First-principles data

According to r2SCAN meta-GGA, Mn$_2$Pt$_3$Ni$_5$ (P4/mmm, no. 123) (remark: another spin order may be lower) has a total spin moment of 12.38 μB per formula unit. According to r2SCAN meta-GGA, Ta$_4$CoN$_2$ (Cmcm, no. 63) has a net moment of 0.00 μB/formula unit. According to r²SCAN+rVV10, La$_2$SnS$_5$ (Pbam, no. 55) has a magnetic moment per formula unit of 0.00 μB. At the r2SCAN meta-GGA level, Lu2HgS4 (Fd-3m) shows a total magnetic moment of 0.00 μB per formula unit.